Calculated properties

With r2SCAN+rVV10 and r2SCAN, we obtain for Ag2BaSiTe3Se (space group Cm) an average high-frequency dielectric constant ε_∞ of 7.87. With the bands' velocities (r2SCAN, with PBEsol's spin-orbit correction), we obtain for Pd12HfLa3 (space group Im-3m) (spin-orbit: if heavy) a plasma frequency (r2SCAN, with any SOC correction) of 3.52 eV. Calculations on V3IrPt2 (space group Imma) with r2SCAN yield an elastic modulus c44 of 171 GPa, an elastic modulus c55 of 235 GPa and an elastic modulus c66 of 168 GPa. With r2SCAN, we obtain for Bi2SrLi2 (space group P4/nmm) a current spin polarization P (majority minus minority) of 0.00 %, a lowest intraband plasma frequency over all polarization directions of 0.76 eV, a plasma frequency maximized over polarization directions of 5.81 eV, a ρλ figure of merit of 25.1 10⁻¹⁶ Ω m², a product of bulk resistivity and mean free path along the most favourable axis of 17.0 10⁻¹⁶ Ω m² and a ρλ along the worst axis of 460.9 10⁻¹⁶ Ω m². Calculations on the Cs_Ba defect (12-fold site) in Nb2SrBa3O9 (space group P-3m1) (1 out of 9) with r2SCAN yield a total spin magnetic moment of the cell of 1 Bohr magnetons and a maximum site-projected spin moment of 0.139 Bohr magnetons. With r2SCAN+rVV10, we obtain for KN2SO2F5 (space group P21/m) a hull distance of 296 meV atom⁻¹, a cohesive energy per atom of 3.46 eV per atom and a density ρ of 2.70 g/cc. With HSE06, we obtain for YFeO3 (space group R-3c) a calculated E_g (direct) of 3.71 eV and a calculated SOC-corrected band gap of 3.71 eV. When YFeO3 (Pnma) is measured, the band gap is 2.58 eV and the band gap is 2.6 eV. With Boltzmann equation in r2SCAN+U, we obtain for FeK3O4 (space group P2_12_12_1) (temperature: 300) a mean relative phonon linewidth at room temperature (BTE, r2SCAN+U) of 19 %. Calculations on InCu2Pt3 (space group Cmmm) with PET-OMat-S (machine-learned potential) yield a bulk modulus B_0 of 175 GPa. Calculations on AlY4Te3 (space group Cmmm) with r2SCAN+rVV10 yield an interband ε_2 at 0.5 eV of 17, an interband ε_2 at 0.75 eV of 18, an interband ε_2 at 1 eV of 18, an interband ε_2 at 1.25 eV of 14, an interband ε_2 at 1.5 eV of 11 and an interband ε_2 at 2 eV of 7.5. Calculations on YPdSb (space group P63mc) with HSE06 yield a calculated SOC-corrected band gap of 0.00 eV. Calculations on Sc3Y (space group Imm2) with r2SCAN yield a real permittivity ε′ at 633 nm of 0.00 and an imaginary part of the relative permittivity at 633 nm of 20.